Simulation summary

TiUCsTe5 [Pmma] / r2SCAN+rVV10 / shear modulus G: 16.0 GPa / modulus of elasticity: 39.8 GPa / negative ratio of transverse to axial strain: 0.24 / crystal density: 6.52 g/cc / bulk modulus −V(∂P/∂V): 24.0 GPa / universal elastic anisotropy (A_U): 1.2